| compound | symmetry | theory | remark | result |
|---|---|---|---|---|
| P63/mmc Ti2InN(0001) on F-43m SiGe(110) | - | r2SCAN+rVV10 with HSE06 band edges | this method failed a lab check: a barrier's change between two metals on one substrate | Schottky barrier to the conduction band 0.58 eV; Schottky barrier to the valence band 0.43 eV |
| Al2MgSe4 | R-3m | rev-vdW-DF2 | - | orientationally averaged effective hole mass (harmonic average) 0.705 m0 |